At the r²SCAN with spin–orbit coupling level, electrons in TiGe2O6 (space group C2/c) shows a 600 K Seebeck coefficient when doped to 1e+18 carriers per cubic centimeter of -782 μV/K, a 600 K Seebeck coefficient when doped to 1e+19 carriers per cubic centimeter of -584 μV/K, a 600 K Seebeck coefficient when doped to 1e+20 carriers per cubic centimeter of -387 μV/K and a 600 K Seebeck coefficient when doped to 1e+21 carriers per cubic centimeter of -202 μV/K. According to r²SCAN with spin–orbit coupling, free carriers (electrons) in PdCu₃N (space group Pm3̄m) (remark: The undoped crystal's own electrons and holes change the coefficient by 10 μV/K or more up to 10²⁰ per cm³ at 300 K, up to 10²¹ at 600 K and up to 10²¹ at 900 K, and the second set's often at heavier doping and lower temperature too. Those values, of which some even have their sign reversed, hang on the overlap, and on giving electrons and holes the same relaxation time. r2SCAN can close a real gap. HSE06 gives these bands no gap) has a 600 K Seebeck coefficient when doped to 1e+18 carriers per cubic centimeter of 2 μV/K, a 600 K Seebeck coefficient when doped to 1e+19 carriers per cubic centimeter of 1 μV/K, a 600 K Seebeck coefficient when doped to 1e+20 carriers per cubic centimeter of -15 μV/K and a 600 K Seebeck coefficient when doped to 1e+21 carriers per cubic centimeter of -88 μV/K. According to HSE06 with spin–orbit coupling, holes in Na₂Pd(SeO₄)₂ (space group P1̄) (remark: The holes are so heavy that they may hop rather than move in bands, which the calculation assumes) has a 600 K Seebeck coefficient when doped to 1e+18 carriers per cubic centimeter of 805 μV/K, a 600 K Seebeck coefficient when doped to 1e+19 carriers per cubic centimeter of 607 μV/K, a 600 K Seebeck coefficient when doped to 1e+20 carriers per cubic centimeter of 408 μV/K and a 600 K Seebeck coefficient when doped to 1e+21 carriers per cubic centimeter of 203 μV/K. According to r²SCAN with spin–orbit coupling, free carriers (electrons) in SrSnP (space group P4/nmm) (remark: The undoped crystal's own electrons and holes change the coefficient by 10 μV/K or more up to 10²¹ per cm³ at 300 K, up to 10²¹ at 600 K and up to 10²¹ at 900 K, and the second set's often at heavier doping and lower temperature too. Those values hang on the overlap, and on giving electrons and holes the same relaxation time. r2SCAN can close a real gap. HSE06 gives these bands no gap) has a 600 K Seebeck coefficient when doped to 1e+18 carriers per cubic centimeter of -6 μV/K and a 600 K Seebeck coefficient when doped to 1e+19 carriers per cubic centimeter of -6 μV/K. At the HSE06 with spin–orbit coupling level, electrons in Ba2SrCaTe4 (space group P2/m) shows a 600 K Seebeck coefficient when doped to 1e+18 carriers per cubic centimeter of -573 μV/K, a 600 K Seebeck coefficient when doped to 1e+19 carriers per cubic centimeter of -376 μV/K, a 600 K Seebeck coefficient when doped to 1e+20 carriers per cubic centimeter of -189 μV/K and a 600 K Seebeck coefficient when doped to 1e+21 carriers per cubic centimeter of -59 μV/K. At the HSE06 with spin–orbit coupling level, electrons in InSe3 (space group P1) shows a 600 K Seebeck coefficient when doped to 1e+18 carriers per cubic centimeter of -501 μV/K, a 600 K Seebeck coefficient when doped to 1e+19 carriers per cubic centimeter of -309 μV/K, a 600 K Seebeck coefficient when doped to 1e+20 carriers per cubic centimeter of -146 μV/K and a 600 K Seebeck coefficient when doped to 1e+21 carriers per cubic centimeter of -38 μV/K. According to HSE06 with spin–orbit coupling, free carriers (electrons) in TlAgI₂ (space group I4/mcm) has a 600 K Seebeck coefficient when doped to 1e+18 carriers per cubic centimeter of -494 μV/K, a 600 K Seebeck coefficient when doped to 1e+19 carriers per cubic centimeter of -299 μV/K and a 600 K Seebeck coefficient when doped to 1e+20 carriers per cubic centimeter of -126 μV/K. According to HSE06 with spin–orbit coupling, holes in Pb₂HgO₂Cl₂ (space group C2/m) has a 600 K Seebeck coefficient when doped to 1e+18 carriers per cubic centimeter of 592 μV/K, a 600 K Seebeck coefficient when doped to 1e+19 carriers per cubic centimeter of 395 μV/K, a 600 K Seebeck coefficient when doped to 1e+20 carriers per cubic centimeter of 212 μV/K and a 600 K Seebeck coefficient when doped to 1e+21 carriers per cubic centimeter of 84 μV/K. At the r²SCAN with spin–orbit coupling level, free carriers (electrons) in Hf₇ZrO₁₆ (space group P1̄) shows a 600 K Seebeck coefficient when doped to 1e+18 carriers per cubic centimeter of -675 μV/K, a 600 K Seebeck coefficient when doped to 1e+19 carriers per cubic centimeter of -477 μV/K, a 600 K Seebeck coefficient when doped to 1e+20 carriers per cubic centimeter of -281 μV/K and a 600 K Seebeck coefficient when doped to 1e+21 carriers per cubic centimeter of -99 μV/K. At the r²SCAN with spin–orbit coupling level, free carriers (electrons) in OsSbSe (space group P2₁/c) (remark: The undoped crystal's own electrons and holes change the coefficient by 10 μV/K or more up to 10¹⁸ per cm³ at 900 K, and the second set's often at heavier doping and lower temperature too. Those values hang on the gap, and on giving electrons and holes the same relaxation time. r2SCAN usually makes a gap too narrow. HSE06 gives these bands a gap of 1.63 eV) shows a 600 K Seebeck coefficient when doped to 1e+18 carriers per cubic centimeter of -776 μV/K, a 600 K Seebeck coefficient when doped to 1e+19 carriers per cubic centimeter of -578 μV/K, a 600 K Seebeck coefficient when doped to 1e+20 carriers per cubic centimeter of -382 μV/K and a 600 K Seebeck coefficient when doped to 1e+21 carriers per cubic centimeter of -191 μV/K. At the r²SCAN with spin–orbit coupling level, free carriers (electrons) in PaCl₅ (space group C2/c) (remark: The electrons are so heavy that they may hop rather than move in bands, which the calculation assumes) shows a 600 K Seebeck coefficient when doped to 1e+18 carriers per cubic centimeter of -798 μV/K, a 600 K Seebeck coefficient when doped to 1e+19 carriers per cubic centimeter of -599 μV/K, a 600 K Seebeck coefficient when doped to 1e+20 carriers per cubic centimeter of -400 μV/K and a 600 K Seebeck coefficient when doped to 1e+21 carriers per cubic centimeter of -196 μV/K. According to r²SCAN with spin–orbit coupling, holes in CuZn₂GaS₄ (space group I4̄2m) has a 600 K Seebeck coefficient when doped to 1e+18 carriers per cubic centimeter of 728 μV/K, a 600 K Seebeck coefficient when doped to 1e+19 carriers per cubic centimeter of 530 μV/K, a 600 K Seebeck coefficient when doped to 1e+20 carriers per cubic centimeter of 336 μV/K and a 600 K Seebeck coefficient when doped to 1e+21 carriers per cubic centimeter of 163 μV/K. At the HSE06 with spin–orbit coupling level, free carriers (electrons) in Ca₄V₂O₉ (space group P3̄c1) (remark: The electrons are so heavy that they may hop rather than move in bands, which the calculation assumes) shows a 600 K Seebeck coefficient when doped to 1e+18 carriers per cubic centimeter of -829 μV/K, a 600 K Seebeck coefficient when doped to 1e+19 carriers per cubic centimeter of -631 μV/K, a 600 K Seebeck coefficient when doped to 1e+20 carriers per cubic centimeter of -432 μV/K and a 600 K Seebeck coefficient when doped to 1e+21 carriers per cubic centimeter of -232 μV/K. According to HSE06 with spin–orbit coupling, free carriers (electrons) in Cu₂GaAlTe₄ (space group I4̄2m) has a 600 K Seebeck coefficient when doped to 1e+18 carriers per cubic centimeter of -463 μV/K, a 600 K Seebeck coefficient when doped to 1e+19 carriers per cubic centimeter of -270 μV/K and a 600 K Seebeck coefficient when doped to 1e+20 carriers per cubic centimeter of -112 μV/K. According to DFT-HSE06, free carriers (electrons) in aragonite-type PrBO₃ has a 600 K Seebeck coefficient when doped to 1e+18 carriers per cubic centimeter of -733 μV/K, a 600 K Seebeck coefficient when doped to 1e+19 carriers per cubic centimeter of -534 μV/K, a 600 K Seebeck coefficient when doped to 1e+20 carriers per cubic centimeter of -337 μV/K and a 600 K Seebeck coefficient when doped to 1e+21 carriers per cubic centimeter of -149 μV/K. At the r²SCAN with spin–orbit coupling level, free carriers (electrons) in BaSe₂F₁₀ (space group C2/c) shows a 600 K Seebeck coefficient when doped to 1e+18 carriers per cubic centimeter of -750 μV/K, a 600 K Seebeck coefficient when doped to 1e+19 carriers per cubic centimeter of -552 μV/K, a 600 K Seebeck coefficient when doped to 1e+20 carriers per cubic centimeter of -354 μV/K and a 600 K Seebeck coefficient when doped to 1e+21 carriers per cubic centimeter of -159 μV/K.